Calculated properties

Al4Co2Ni3 in I4/mmm | r2SCAN (remark: the magnetic order is undecided) | maximum atomic magnetic moment μ_max 1.72 μ_B | magnetisation μ0M 0.35 T | absolute value of the spin polarization at EF 33 % | energetic preference for ferromagnetism over the lowest-lying alternative ordering 1 meV per magnetic atom